| compound | space group | system | functional | remark | result |
|---|---|---|---|---|---|
| ordered CoGa0.75Al0.25 | P4/mmm | - | r²SCAN | - | imaginary dielectric function ε_2(633 nm) 17 |
| OsI2Cl8 | C2/m | - | r2SCAN+rVV10 | - | magnetic moment per atom 0.0 μB per atom |
| cubic Ag (111) on monoclinic Sr2Ru3O10 (100) | - | - | r2SCAN+rVV10 | - | W_sep 0.926 J/m²; minimum distance across the interface d_min 2.21 Å; ΔΦ (Ag relative to Sr2Ru3O10) 0.325 eV |
| calcium metaborate(I) | - | - | GGA-PBEsol | - | rigidity modulus 38 GPa; E 97 GPa |
| Y2Zr8O19 | P-4m2 | holes | HSE06+SOC | The holes are so heavy that they may hop rather than move in bands, which the calculation assumes | thermoelectric power (TEP) at 600 K with doping of 1e+18 per cubic centimetre 751 μV K⁻¹; thermoelectric power (TEP) at 600 K with doping of 1e+19 per cubic centimetre 553 μV K⁻¹; thermoelectric power (TEP) at 600 K with doping of 1e+20 per cubic centimetre 354 μV K⁻¹; thermoelectric power (TEP) at 600 K with doping of 1e+21 per cubic centimetre 157 μV K⁻¹ |
| V4O2HF7 | P1 | - | PET-OMat-S (machine-learned potential) | - | bulk elastic modulus 62 GPa |
| WCoP | Pnma | - | r²SCAN | - | free-carrier plasma energy without interband screening 2.66 eV; lowest principal unscreened plasma frequency 1.92 eV; solar absorptance α_s (opaque) 46 %; visible light transmittance of a 10 nm film 18 %; hyperbolic spectral bandwidth Δ(ħω) 0.00 eV; mean ε2 over 800–2500 nm (interband only, no Drude term) 35 |
| CsAgCl2 | P4/nmm | - | LDA | - | ΔE_f -1.5 eV atom⁻¹ |
| RuIrTe6 | P-1 | - | r2SCAN+rVV10 | - | average net Bader charge per Ru atom -0.11 e; average net Bader charge per Ir atom -0.44 e; average net Bader charge per Te atom 0.09 e |
| Ba2MoO4 | I4/mmm | - | r²SCAN | - | volume per atom 16 Å3/atom |
| Mn2ZrTe4 | C2/m | - | r2SCAN+rVV10 | - | second-order elastic constant C46 0.6 GPa |
| double perovskite La2ZnRhO6 | - | - | r²SCAN | - | bulk elastic modulus 165 GPa |
| RhNi2Pt2 | C2/m | - | MACE-MPA-0 (machine-learned potential) | - | G_H 81.73 GPa; isotropic Young's modulus in the Voigt–Reuss–Hill (VRH) scheme 219.1 GPa; maximum zone-centre vibrational frequency of the computational cell 199.6 1/cm; mixing enthalpy with respect to I4/m RhNi4 and I4/m RhPt4 -39.55 meV/atom; Poisson's ratio (Hill) 0.340; isotropic aggregate V_P 4.774 km/s |
| Zr2RuB6 | Pbam | - | r²SCAN | - | average Bader volume of Zr 11.7 Å3; average Bader volume of Ru 13.6 Å3; average Bader volume of B 8.4 Å3 |
| CaLaNi4Sn2 | P-6m2 | - | r²SCAN | - | bulk elastic modulus 74 GPa |
| Y2Ag3 | I4/mmm | - | r²SCAN | - | phonon-limited resistivity at room temperature along the most conductive direction (r2SCAN, with any spin-orbit correction) 24.49 μΩ cm |
| a-Sc0.8Nb0.2O1.7/GaN | - | - | dielectric-dependent PBE0 | a learned potential made the glass | theoretical insulator bandgap E_g 5.572 eV |
| lanthanum gallium garnet | Ia-3d | - | r²SCAN | - | r2SCAN high-frequency relative permittivity 3.99 |
| amorphous Sc40O60 (at.%) | - | fluorine on the oxygen site (FO) | HSE | this method failed its lab check; a learned potential made the glass; the carrier often lies away from the defect | standard deviation of the (+1/0) charge transition level above the VBM across sites 0.26 eV; standard deviation of the (0/-1) charge transition level above the VBM across sites 0.12 eV; standard deviation of the (+1/-1) charge transition level above the VBM across sites 0.13 eV |
| Co5Ni5Pt2 | C2/m | - | r²SCAN | - | maximum ρλ over the transport axes 11.0 ×10⁻¹⁶ Ω m²; spin polarization of the current 62 % |
| TiSnSSe3 | Cm | - | HSE06+D3(BJ) | doubtful: it includes the strain energy of another functional's geometry | ΔE_f -0.8 eV atom⁻¹ |
| Cu3SbS3 | P212121 | element: Cu, temperature: 600, vacancies: 0 | PET-MAD corrected by r2SCAN, by classical dynamics | from a line fitted to a curved Arrhenius plot | Arrhenius activation energy of copper diffusivity in the pristine bulk crystal from MD simulations using a DFT-corrected machine-learning potential 0.31 eV |
| YIn | Pnma | - | r²SCAN | - | density of states at the Fermi level 0.53 per eV per atom |
| YZnAsO | P4/nmm | holes | r2SCAN+SOC | - | thermoelectric power (TEP) at 600 K with doping of 1e+18 per cubic centimetre 666 μV K⁻¹; thermoelectric power (TEP) at 600 K with doping of 1e+19 per cubic centimetre 469 μV K⁻¹; thermoelectric power (TEP) at 600 K with doping of 1e+20 per cubic centimetre 277 μV K⁻¹; thermoelectric power (TEP) at 600 K with doping of 1e+21 per cubic centimetre 104 μV K⁻¹ |
| VSn2Se6 | C2/m | - | r2SCAN+D3(BJ) | - | minimum distance from V to its nearest neighbors 2.544 Å; d_max from V to its first coordination shell 2.561 Å |
| NaFe4Sb12 | P1 | - | r²SCAN | - | ΔE_f 0.1 eV atom⁻¹ |
| Sr2Cu2TeO6Br2 | P2_1/c | evaluated at temperature T = 600 K | r²SCAN | - | force from third-order IFCs as % of that from second-order IFCs at classical thermal displacements 22; 100 × τ_4ph⁻¹/τ_total⁻¹ for heat-carrying modes 17; percentage of κ_lat carried by phonon coherences 41 |
| Sn2HgSeTe2 | I4/mmm | - | SevenNet-l3i5 (machine-learned potential) | - | min. optical phonon freq. at Γ (imag. as negative) -33.37 1/cm |
| Mg3CuAl3Ge2 | P-62m | - | GGA-PBEsol | - | bulk elastic modulus 74 GPa |
| manganic fluoride | C2/c | evaluated at temperature T = 600 K | r2SCAN+U | - | lattice contribution to the thermal conductivity 2.4 W/m·K; isotopically pure lattice thermal conductivity 2.4 W/m·K; lattice thermal conductivity of a polycrystal with 100 nm grains 2.2 W/m·K; lattice thermal diffusivity α_L 0.77 mm²/s; ρc_v 3.11 MJ/(m³ K); heat-capacity-weighted anharmonic linewidth (% of frequency) 7.2 |
| La4Rh3Ga | Pmm2 | - | r²SCAN | - | occupation n_4s per Ga atom 1.2; band center ε_4s − E_F of occupied Ga states -6.35 eV; occupation n_4p per Ga atom 2.0; band center ε_4p − E_F of occupied Ga states -1.88 eV |
| stannous sulfide | Cmcm | - | r2SCAN+SOC | The undoped crystal's own electrons and holes change the coefficient by 10 μV/K or more up to 10¹⁹ per cm³ at 900 K, and the second set's often at heavier doping and lower temperature too. Those values hang on the gap, and on giving electrons and holes the same relaxation time. r2SCAN usually makes a gap too narrow. HSE06 gives these bands a gap of 1.31 eV | undoped electrical conductivity over relaxation time along the a axis at 600 K 0.0014 ×10¹⁸ per Ω m s; undoped electrical conductivity over relaxation time along the a axis at 900 K 0.045 ×10¹⁸ per Ω m s; intrinsic σ/τ along b at 600 K 0.0017 ×10¹⁸ per Ω m s; intrinsic σ/τ along b at 900 K 0.057 ×10¹⁸ per Ω m s; c-axis electrical conductivity per relaxation time σ/τ of the undoped material at 600 K 0.00083 ×10¹⁸ per Ω m s; c-axis electrical conductivity per relaxation time σ/τ of the undoped material at 900 K 0.027 ×10¹⁸ per Ω m s |